Calculated properties

1. As1 Ba1 Se3 in P2$_{1}$/c: r2SCAN+rVV10 shear modulus G 11.5 GPa, Young's modulus E 30.4 GPa, Poisson ratio (ν) 0.32, volumetric mass density 4.96 g/cm^3, bulk modulus 27.4 GPa, Ranganathan–Ostoja-Starzewski anisotropy index 1.4
2. O7 Y2 Zr2 in Fd$\bar{3}$m: r2SCAN shear modulus G 96 GPa, Young's modulus E 245 GPa
3. LaCu2GaAl in I-4m2: r2SCAN shear modulus G 40.3 GPa, Young's modulus E 105 GPa, Poisson ratio (ν) 0.31, volumetric mass density 6.53 g/cm^3, bulk modulus 90.8 GPa, Ranganathan–Ostoja-Starzewski anisotropy index 1.1
4. Cd$_{3}$(C$_{4}$O$_{4}$)$_{2}$(OH)$_{2}$ in C2/m: r2SCAN+rVV10 shear modulus G 19.5 GPa, Young's modulus E 52.1 GPa, Poisson ratio (ν) 0.34, volumetric mass density 3.72 g/cm^3, bulk modulus 46.5 GPa, Ranganathan–Ostoja-Starzewski anisotropy index 2.7
5. Cu4 Ga2 Mg1 Sc1 in P4/mmm: r2SCAN shear modulus G 39.0 GPa, Young's modulus E 105 GPa, Poisson ratio (ν) 0.34, volumetric mass density 6.79 g/cm^3, bulk modulus 111 GPa, Ranganathan–Ostoja-Starzewski anisotropy index 2.1
6. WNi4Pt in F-43m: r2SCAN shear modulus G 132 GPa, Young's modulus E 341 GPa, Poisson ratio (ν) 0.29, volumetric mass density 14.4 g/cm^3, bulk modulus 276 GPa, Ranganathan–Ostoja-Starzewski anisotropy index 0.03
7. Fe1 Mn3 in I4/mmm: r2SCAN shear modulus G 70.8 GPa, Young's modulus E 172 GPa, Poisson ratio (ν) 0.22, volumetric mass density 6.86 g/cm^3, bulk modulus 101 GPa, Ranganathan–Ostoja-Starzewski anisotropy index 1.2
8. As1 Ge3 La8 Te4 in R$\bar{3}$m: r2SCAN+rVV10 shear modulus G 35.6 GPa, Young's modulus E 89.2 GPa, Poisson ratio (ν) 0.25, volumetric mass density 6.16 g/cm^3, bulk modulus 60.1 GPa, Ranganathan–Ostoja-Starzewski anisotropy index 1.3
9. Li1 O12 P4 Sm1 in C2/c: r2SCAN shear modulus G 37.3 GPa, Young's modulus E 92.7 GPa, Poisson ratio (ν) 0.24, volumetric mass density 3.48 g/cm^3, bulk modulus 58.6 GPa, Ranganathan–Ostoja-Starzewski anisotropy index 0.55
10. TeSe in P212121: r2SCAN+rVV10 shear modulus G 4.6 GPa, Young's modulus E 11.9 GPa, Poisson ratio (ν) 0.31, volumetric mass density 4.92 g/cm^3, bulk modulus 9.7 GPa, Ranganathan–Ostoja-Starzewski anisotropy index 2.4
11. C$_{5}$H$_{12}$N$_{8}$O$_{8}$ in I$\bar{4}$: r2SCAN+rVV10 shear modulus G 11.2 GPa, Young's modulus E 28.4 GPa, Poisson ratio (ν) 0.27, volumetric mass density 1.89 g/cm^3, bulk modulus 19.9 GPa, Ranganathan–Ostoja-Starzewski anisotropy index 1.0
12. KGaPH in P3m1: r2SCAN shear modulus G 27.8 GPa, Young's modulus E 67.8 GPa, Poisson ratio (ν) 0.22, volumetric mass density 2.94 g/cm^3, bulk modulus 36.2 GPa, Ranganathan–Ostoja-Starzewski anisotropy index 1.8
13. Zr2PdAu3Al2 in P3m1: r2SCAN shear modulus G 57.7 GPa, Young's modulus E 153 GPa, Poisson ratio (ν) 0.33, volumetric mass density 10.7 g/cm^3, bulk modulus 151 GPa, Ranganathan–Ostoja-Starzewski anisotropy index 0.25
14. Sc3MnC4 in Immm: r2SCAN shear modulus G 133 GPa, Young's modulus E 315 GPa
15. O5 Se1 W1 in Cc: r2SCAN shear modulus G 32.7 GPa, Young's modulus E 80.4 GPa, Poisson ratio (ν) 0.23, volumetric mass density 5.83 g/cm^3, bulk modulus 42.7 GPa, Ranganathan–Ostoja-Starzewski anisotropy index 3.3
16. Al8 Mn4 Y1 in I4/mmm: r2SCAN shear modulus G 83.0 GPa, Young's modulus E 193 GPa, Poisson ratio (ν) 0.16, volumetric mass density 4.33 g/cm^3, bulk modulus 95.7 GPa, Ranganathan–Ostoja-Starzewski anisotropy index 0.10
17. Gd3 O6 Sc1 in Cmc2$_{1}$: r2SCAN shear modulus G 61 GPa, Young's modulus E 160 GPa
18. Ir7 Ni3 in C2/m: r2SCAN shear modulus G 158 GPa, Young's modulus E 405 GPa, Poisson ratio (ν) 0.28, volumetric mass density 19 g/cm^3, bulk modulus 312 GPa, Ranganathan–Ostoja-Starzewski anisotropy index 0.35
19. Br8 Cl2 Sr5 in P4/n: r2SCAN+rVV10 shear modulus G 16.0 GPa, Young's modulus E 41.0 GPa, Poisson ratio (ν) 0.28, volumetric mass density 4.20 g/cm^3, bulk modulus 30.4 GPa, Ranganathan–Ostoja-Starzewski anisotropy index 0.21
20. Ac in Fm-3m: r2SCAN shear modulus G 10.8 GPa, Young's modulus E 27.9 GPa, Poisson ratio (ν) 0.29, volumetric mass density 8.15 g/cm^3, bulk modulus 22.2 GPa, Ranganathan–Ostoja-Starzewski anisotropy index 1.5; vs expt.: Ac (fcc, Fm-3m): density = 10.07 g/cm³ (298 K, X-ray)
21. B12 Ba1 La1 in Fm$\bar{3}$m: r2SCAN shear modulus G 144 GPa, Young's modulus E 336 GPa, Poisson ratio (ν) 0.16, volumetric mass density 4.54 g/cm^3, bulk modulus 167 GPa, Ranganathan–Ostoja-Starzewski anisotropy index 0.57
22. Hf1 N4 Ta1 Y2 in P2/m: r2SCAN shear modulus G 162 GPa, Young's modulus E 395 GPa, Poisson ratio (ν) 0.22, volumetric mass density 9.85 g/cm^3, bulk modulus 237 GPa, Ranganathan–Ostoja-Starzewski anisotropy index 0.16
23. CaCu5-type ThIr$_{5}$: r2SCAN shear modulus G 104 GPa, Young's modulus E 276 GPa, Poisson ratio (ν) 0.33, volumetric mass density 18.7 g/cm^3, bulk modulus 264 GPa, Ranganathan–Ostoja-Starzewski anisotropy index 0.34
24. Mo1 Sb2 Ti6 in P$\bar{6}$2m: r2SCAN shear modulus G 38.0 GPa, Young's modulus E 103 GPa, Poisson ratio (ν) 0.36, volumetric mass density 6.37 g/cm^3, bulk modulus 121 GPa, Ranganathan–Ostoja-Starzewski anisotropy index 1.7
25. Sn1 Ta1 Ti2 in Fm$\bar{3}$m: r2SCAN shear modulus G 47 GPa, Young's modulus E 126 GPa
26. F18 In1 Sb3 in P$\bar{3}$c1: r2SCAN+rVV10 shear modulus G 15.7 GPa, Young's modulus E 38.6 GPa, Poisson ratio (ν) 0.23, volumetric mass density 4.65 g/cm^3, bulk modulus 23.7 GPa, Ranganathan–Ostoja-Starzewski anisotropy index 0.07
27. Ge3 Ir4 Sc1 Sr2 in P$\bar{4}$m2: r2SCAN shear modulus G 54.5 GPa, Young's modulus E 143 GPa, Poisson ratio (ν) 0.31, volumetric mass density 10.4 g/cm^3, bulk modulus 127 GPa, Ranganathan–Ostoja-Starzewski anisotropy index 0.16
28. Sr$_{2}$P$_{4}$O$_{12}$·6H$_{2}$O in P$\bar{1}$: r2SCAN shear modulus G 22.1 GPa, Young's modulus E 56.6 GPa, Poisson ratio (ν) 0.28, volumetric mass density 2.64 g/cm^3, bulk modulus 41.5 GPa, Ranganathan–Ostoja-Starzewski anisotropy index 0.50
29. Ga1 Y4 Zn3 in R$\bar{3}$m: r2SCAN shear modulus G 41.5 GPa, Young's modulus E 103 GPa, Poisson ratio (ν) 0.24, volumetric mass density 5.69 g/cm^3, bulk modulus 66.9 GPa, Ranganathan–Ostoja-Starzewski anisotropy index 0.52
30. Co2 In1 Sc2 in P4/mbm: r2SCAN shear modulus G 44 GPa, Young's modulus E 113 GPa
31. ZnSbN in Cm: r2SCAN+rVV10 shear modulus G 6.6 GPa, Young's modulus E 17.6 GPa, Poisson ratio (ν) 0.33, volumetric mass density 4.77 g/cm^3, bulk modulus 10.4 GPa, Ranganathan–Ostoja-Starzewski anisotropy index 18
32. CoPtSn4 in P4/mmm: r2SCAN shear modulus G 39.3 GPa, Young's modulus E 105 GPa, Poisson ratio (ν) 0.34, volumetric mass density 9.64 g/cm^3, bulk modulus 106 GPa, Ranganathan–Ostoja-Starzewski anisotropy index 0.08